| Compound | Space group | Case | Theory | Remark | Result |
|---|---|---|---|---|---|
| Y5N | No. 166 | - | DFT-r2SCAN | - | mass per unit volume 4.67 g cm⁻³; decomposition energy ΔEd (compound minus competing phases) 69 meV atom⁻¹; cohesive energy Ec 4.82 eV/atom; electronic DOS g(EF) 0.70 per eV per atom |
| AgCdInSe3 | No. 8 | 57% unlike-species pairs, Cm ordering | DFT-HSE06 | - | mass per unit volume 5.541 g cm⁻³; mean distance to the closest neighbouring atom 2.601 Å; unit cell dimension a 7.512 Å; b 12.96 Å; lattice parameter c 7.509 Å; lattice parameter β (conventional cell) 110.3 degrees |
| amorphous Hf34.9Al1.9Si1.9O30.6N30.6 | - | - | r2SCAN+rVV10 | a learned potential made the glass | dens. 9.59 g cm⁻³ |
| amorphous Hf35Sc3.5O34.5N27.1 | - | - | r2SCAN+rVV10 | a learned potential made the glass | mass density ρm 9.693 g cm⁻³; Young modulus 163.577 GPa; mean cationic coordination number ⟨CN⟩ 5.906; avg. bond length 2.133 Å; energy of formation from the elements -2.828 eV/atom |
| AgNiSb2 | P-3m1 | - | DFT-r2SCAN | - | mass per unit volume 8.272 g cm⁻³; mean distance to the closest neighbouring atom 2.662 Å; unit cell dimension a 4.132 Å; lattice parameter c 5.566 Å; average nearest-neighbor distance at the 8-coordinate Ag site 2.892 Å |
| Pr3Pt8Ga3 | No. 71 | - | DFT-r2SCAN | - | mass per unit volume 13.37 g cm⁻³; decomposition energy ΔEd (compound minus competing phases) 132 meV atom⁻¹; electronic DOS g(EF) 0.52 per eV per atom |
| amorphous (Ti0.35Te0.65)O2 | - | - | r2SCAN+rVV10 | a learned potential made the glass | mass density ρm 5.003 g cm⁻³; Young modulus 57.118 GPa; mean cationic coordination number ⟨CN⟩ 4.547; avg. bond length 1.936 Å; energy of formation from the elements -1.861 eV/atom |
| Pr4Ni25 | No. 194 | - | DFT-r2SCAN | - | mass per unit volume 8.81 g cm⁻³; decomposition energy ΔEd (compound minus competing phases) 40 meV atom⁻¹; electronic DOS g(EF) 0.80 per eV per atom |
| amorphous Sb-Se-Te-Ge (27 at.% Se, 13 at.% Te and 7 at.% Ge, balance Sb) | - | - | r2SCAN+rVV10 | a learned potential made the glass | mass density ρm 5.668 g cm⁻³; Young modulus 25.612 GPa; average CN 2.823; avg. bond length 2.767 Å; energy of formation from the elements -0.027 eV/atom |
| Y5Ir19P12 | No. 189 | - | DFT-r2SCAN | - | mass per unit volume 13.56 g cm⁻³; decomposition energy ΔEd (compound minus competing phases) 18 meV atom⁻¹; cohesive energy Ec 6.35 eV/atom; electronic DOS g(EF) 0.36 per eV per atom |
| Na4Ag2O | No. 129 | - | DFT-r2SCAN | - | mass per unit volume 4.31 g cm⁻³; decomposition energy ΔEd (compound minus competing phases) 114 meV atom⁻¹; cohesive energy Ec 2.34 eV/atom; electronic DOS g(EF) 0.17 per eV per atom |
| TiCoCu4 | No. 216 | - | DFT-PBEsol | - | mass per unit volume 8.306 g cm⁻³; mean distance to the closest neighbouring atom 2.467 Å; unit cell dimension a 6.609 Å; average nearest-neighbor distance at the 16-coordinate Ti site 2.771 Å |